lithium hydroxide [P4/nmm, tetragonal], ion: Li, by: vacancy by the learned potential PET-MAD (on structures that it relaxed and DFT didn't) → activation energy for Li vacancy hopping (machine-learned force field) 0.37 eV, Li vacancy migration barrier for 3D diffusion (machine-learning potential) 0.39 eV
MoRuNiAl [P4mm] by PBEsol → DOS within ~0.2 eV of EF 0.730 states/eV per atom, average band velocity magnitude at EF 3.711 10⁵ m/s, G_Hill 109.8 GPa, E_Hill 283.9 GPa, C11 371.9 GPa, C12 129.0 GPa
Ag2PdBr6 [R-3] by r²SCAN+rVV10 → magnetic moment 0.00 μ_B/atom
Cd₂Hg₂SeTe₃ [R3m, rhombohedral] by PET-OMAD-S (machine-learned potential) → E_form -0.27 eV atom⁻¹
NaCaSb3O9 [P-1] by r2SCAN → E_form -1.92 eV atom⁻¹
silver bismuth tetraiodide [Imma, orthorhombic] by r²SCAN+rVV10 → mass per unit volume 6.00 g/cm3, decomposition energy ΔEd (compound minus competing phases) 18 meV/atom, cohesive energy 2.34 eV atom⁻¹
lanthanum sulfide chloride [P4/nmm, tetragonal] by PBEsol (remark: without LO-TO splitting) → maximum zone-center phonon frequency (no LO-TO splitting) 282 1/cm
antiperovskite Na₃OCl, +1% biaxial strain in the (001) plane by HSE06@PBE → calculated E_gap 3.66 eV
Na3LaAs2 [P-3m1] by r2SCAN → V/N 24.0 Å^3/atom
BaAu₂O₄ [I4₁/a, tetragonal] by PBE → decomposition energy ΔEd (compound minus competing phases) -217 meV/atom
GaBP₂ [R3m, rhombohedral] by PBEsol on HSE06 bands + spin-orbit coupling → electron mobility averaged over all directions at room temperature 487.9 cm²/(V s), mobility of electrons within the basal plane at room temperature 454.4 cm²/(V s), electron mobility (∥ c, 300 K) 554.8 cm²/(V s), orientation-averaged mobility of holes at room temperature 566.6 cm²/(V s), hole mobility in the ab plane at room temperature 725.5 cm²/(V s), hole mobility μh along [001] at room temperature 249.0 cm²/(V s)
Th₂Co₁₅Cu₂ [R3̄m, rhombohedral] by r2SCAN → mass per unit volume 9.78 g/cm3, decomposition energy ΔEd (compound minus competing phases) 18 meV/atom, cohesive energy 4.81 eV atom⁻¹, DOS at the Fermi level 0.85 per eV per atom
Ba₄CoO₅ [P4mm, tetragonal] by r²SCAN+U → mass per unit volume 6.07 g/cm3, decomposition energy ΔEd (compound minus competing phases) 56 meV/atom
HfZr₂SiO₈ [Pm, monoclinic] by MACE-MPA-0 (machine-learned potential) → frequency of the lowest Γ-point optical mode (negative values denote imaginary frequencies) -255.5 1/cm
CaGa₂ [R3̄m, rhombohedral] by PBEsol → V/N 23.7 Å^3/atom
LaFe3O6 [C2/m] by r²SCAN+U → E_form -2.15 eV atom⁻¹